Computed values

Compound; Space group; Case; Method; Median mean free path Λ of thermal energy carriers [nm]; v_median of heat-carrying phonons [km s⁻¹]; Thermal-conductivity-weighted median phonon lifetime [ps]
Mn₃O₈Sr₂; C2/m; T/K = 600; r²SCAN+U; 30; 3.4; 6.9
LaFe3(BO3)4; R32; at 600 K; r²SCAN+U; 4.0; 2.7; 1.5
C₂Na₂Pt; P3̄m1; T/K = 300; r²SCAN; 42; 5.7; 5.7
BaGd₂Te₄; Pnma; T/K = 300; r²SCAN+rVV10; 26; 1.5; 14
Cr₂MgSe₄; Fd3̄m; T/K = 300; r²SCAN; 130; 2.5; 52
AlHfIrRu; F4̄3m; T/K = 600; r²SCAN; 39; 2.7; 13
MgNd₂O₆Sn; P2₁/c; T/K = 600; r²SCAN; 27; 3.0; 7.6
La₈O₈SeTe₃; P4/mmm; T/K = 300; r²SCAN; 15; 2.2; 7.5
CdI2; P-3m1; at 300 K; r²SCAN+rVV10; 11; 1.4; 7.0
L-LiO₈Ta₃; -; T/K = 600; r²SCAN; 14; 2.5; 4.7
B₂CaO₆V; P1̄; T/K = 600; r²SCAN+U; 7.7; 4.0; 1.7
AgZrSi2O7; C2; at 300 K; r²SCAN; 5.8; 3.1; 1.8